First-principles data

[PBEsol] V2CrRh9 (P4/mmm), on the lattice of V2CrCo9: total magnetic moment per atom = 0.05 μB/atom
[r²SCAN+rVV10] Sn3SrTe4 (#123): C11 = 78.2 GPa, C12 = 39.7 GPa, C13 = 5.3 GPa, C33 = 115 GPa, C44 = 5.4 GPa, C66 = 58.1 GPa